BiAlCrO6 [P42nm], at 600 K
functional: r2SCAN
cubic forces at classical thermal displacements percent of harmonic: 19
four phonon percent of heat carrying phonons scattering: 6
tunnelling percent of conductivity: 16

K2FeF5 [C2/m]
functional: r²SCAN+U
elastic constant (C44): 21.5 GPa
elastic constant (C55): 21.6 GPa
elastic constant (C66): 20.9 GPa
elastic constant (C15): 1.5 GPa
elastic constant (C25): 1.5 GPa
elastic constant (C35): -2.7 GPa

CaRh2Ge2(101) surface [I4/mmm], outermost layer a half-occupied layer of Ca, subsurface Rh
functional: r2SCAN
tensile surface stress averaged over directions: 0.5 N/m

BaLaCuSi3 [Fmmm]
functional: r2SCAN
states at the Fermi level per eV per atom of its element (Ba 5d): 0.45
states at the Fermi level per eV per atom of its element (La 5d): 1.17
states at the Fermi level per eV per atom of its element (La 4f): 0.059
states at the Fermi level per eV per atom of its element (Cu 3d): 0.092
states at the Fermi level per eV per atom of its element (Si 3p): 0.20

Li3Ce2AgS6 [C2/m]
functional: r²SCAN + spin-orbit coupling
valence spin splitting: 0.00 meV
valence spin splitting coefficient α: 0.00 eV Å
conduction spin splitting: 0.00 meV
conduction spin splitting coefficient α: 0.00 eV Å

InVO4-III, F on the O site, 8f site at (0, 0.25, 0.05), most favorable growth conditions for the defect
functional: r²SCAN with HSE06 band edges
remark: further charges may be stable
formation energy with Fermi level at valence band top (charge +1): -2.27 eV
formation energy with Fermi level at valence band top (charge 0): 0.94 eV

orthorhombic FeTe2
functional: r2SCAN
mean longitudinal polar phonon: 35 meV

chalcopyrite CuAlS2 [I-42d], Be on the Al site
functional: r²SCAN+rVV10, against HSE06's band edges
defect's acceptor level, above the valence-band top: 0.11 eV
defect's deepest level, from the nearer band edge: 0.11 eV

BaY2O4 [Pnma], XPS Y 3d signal, reference: yttrium, in space group 194
functional: r2SCAN
binding energy from the valence band top: 154.63 eV
binding energy shift: -1.17 eV
initial state part of the shift: -3.50 eV
screening part of the shift: 2.33 eV

Tl8NpSe6 [R-3]
functional: r²SCAN+rVV10
sizes of spin moments (with spin-orbit coupling, Np): 2.94 μB

K2EuMgSb2 [Pmc21]
functional: r²SCAN+rVV10
magnetisation: 0.42 T

LaZr2Ir2 [I4/mmm], neutral Ir self-interstitial, 25-atom cell, chemical potentials of the pure elements
functional: PET-MAD-S 1.6 (machine-learned potential)
formation energy: -0.76 eV

Y3Si2O6Cl5 [C2/m]
functional: r²SCAN shifted to the HSE06 gap
onset of direct absorption at 1 per μm: 6.40 eV
computed onset above band gap: 0.26 eV
onset of direct absorption at 10 per μm: 6.71 eV
direct absorption at 589 nm: 0.00 per μm
efficiency of an ideal solar cell 0.5 μm thick by direct absorption: 0.0 %

amorphous Fe61B20P19
functional: r2SCAN
remark: a learned potential made the glass
harmonic heat capacity (100 K): 0.237 J/(g K)
harmonic heat capacity (150 K): 0.348 J/(g K)
harmonic heat capacity (200 K): 0.419 J/(g K)
harmonic heat capacity (250 K): 0.465 J/(g K)
harmonic heat capacity (300 K): 0.496 J/(g K)
harmonic heat capacity (400 K): 0.532 J/(g K)

orthorhombic BaTiO3(100) with a cubic Cu(100) overlayer
functional: r²SCAN+rVV10 with HSE06 band edges
remark: this method failed a lab check: a barrier's change between two metals on one substrate
electron barrier: 0.21 eV
hole barrier: 3.30 eV

Cs2NaCaH5 [I4mm]
functional: G0W0 with spin-orbit coupling
computed band gap: 4.10 eV

ZrAl8C7 [R-3m], valence-band holes
functional: r²SCAN + spin-orbit coupling
remark: The undoped crystal's own electrons and holes change the coefficient by 10 μV/K or more up to 10²⁰ per cm³ at 300 K, up to 10²¹ at 600 K and up to 10²¹ at 900 K, and the second set's often at heavier doping and lower temperature too. Those values, of which some even have their sign reversed, hang on the overlap, and on giving electrons and holes the same relaxation time. r2SCAN can close a real gap. HSE06 gives these bands a gap of 0.30 eV
Seebeck coefficient at 900 K (doping 1e+18 per cm³): -60 μV/K
Seebeck coefficient at 900 K (doping 1e+19 per cm³): -59 μV/K
Seebeck coefficient at 900 K (doping 1e+20 per cm³): -48 μV/K
Seebeck coefficient at 900 K (doping 1e+21 per cm³): 72 μV/K

Sc2ZrN2 [Immm]
functional: r2SCAN
quadrupole coupling size (Zr): 66.9 MHz
highest NQR line (Zr): 20.1 MHz
field gradient Vzz (N): -0.31 ×10²¹ V/m²
field gradient's asymmetry (N): 0.51
quadrupole coupling size (N): 0.151 MHz
highest NQR line (N): 0.132 MHz

AgGaP2S6 [C2]
functional: r²SCAN + spin-orbit coupling
undoped Seebeck coefficient (900 K): -335 μV/K

ordered Mg0.5Zn0.5Se0.25Te0.75 [P1], Cu on the Mg site (next to 1 Se and 3 Te), 1 in every 12 substituted
functional: r2SCAN
lattice constant a: 4.331 Å
lattice constant b: 7.476 Å
lattice constant c: 7.602 Å
mean distance from the doped site to its 4 nearest neighbours: 2.555 Å
change in volume per atom: -1.200 %

LiScIrSb [F-43m], (110) surface
functional: r2SCAN
surface energy: 1.14 J/m²

Ca3AlN [Pm-3m]
functional: r2SCAN
interband ε2 (0.5 eV): 15
interband ε2 (0.75 eV): 6.7
interband ε2 (1 eV): 4.9
interband ε2 (1.25 eV): 4.3
interband ε2 (1.5 eV): 6.0
interband ε2 (2 eV): 5.3

CsRbCd2F6 [P4/mmm]
functional: r2SCAN
nearest neighbours (Cd–F): 2.20 Å
nearest neighbours (Rb–F): 3.10 Å
nearest neighbours (Cs–F): 3.14 Å

amorphous S-Ge-Te (30 at.% Ge and 20 at.% Te, balance S)
functional: r²SCAN+rVV10
remark: a learned potential made the glass
electronic dielectric constant: 6.46
static dielectric constant: 9.63